{"formula": "MgGeIn2Ga2O8", "sg": "Cm, monoclinic", "xc": "HSE06 hybrid DFT", "unit cell volume (28 atoms) [Å³]": 331.2}
{"formula": "WSe4", "sg": "P4/mcc", "xc": "HSE06 hybrid DFT", "unit cell volume [Å³]": 219.6, "number of formula units Z": 2}
{"formula": "CSi7", "sg": "P-43m", "xc": "PET-OMAD-S (machine-learned potential)", "unit cell volume [Å³]": 137.5, "number of atoms in the cell": 8, "volume per atom [Å³]": 17.19}
{"formula": "InB4AsSb4", "sg": "R3m, rhombohedral", "xc": "PET-OMat-S (machine-learned potential)", "unit cell volume (hexagonal axes) [Å³]": 619.8, "number of atoms in the cell": 30}
{"formula": "Fe3AlSb", "sg": "I4/m, tetragonal", "xc": "r2SCAN meta-GGA", "unit cell volume (40 atoms) [Å³]": 643.2}
{"formula": "Ti2ZnN", "sg": "Cmcm, orthorhombic", "xc": "r2SCAN meta-GGA", "unit cell volume (16 atoms) [Å³]": 201.3}
{"formula": "ZrTiV2N2", "sg": "Pm, monoclinic", "xc": "DFT (PBEsol)", "unit cell volume (6 atoms) [Å³]": 71.33}
{"formula": "ZnAl2SiO6", "sg": "Cmcm, orthorhombic", "xc": "r2SCAN meta-GGA", "unit cell volume (80 atoms) [Å³]": 751.2, "volume per atom [Å³]": 9.390}
{"formula": "Ge6Se5Te", "sg": "C2/m", "xc": "MACE-MPA-0 (machine-learned potential)", "unit cell volume [Å³]": 570.9, "number of atoms in the cell": 24, "volume per atom [Å³]": 23.79}
{"formula": "Sc2Cu5Al5", "sg": "Pmmm, orthorhombic", "xc": "r2SCAN meta-GGA", "unit cell volume (12 atoms) [Å³]": 181.8}
{"formula": "Rb3TiF7", "sg": "P4/mbm, tetragonal", "xc": "PET-MAD-S 1.6 (machine-learned potential)", "unit cell volume [Å³]": 385.9, "number of atoms in the cell": 22, "volume per atom [Å³]": 17.54}
{"formula": "SrCu", "sg": "P63/mmc, hexagonal", "xc": "optB86b-vdW", "unit cell volume (Z = 4) [Å³]": 242.6}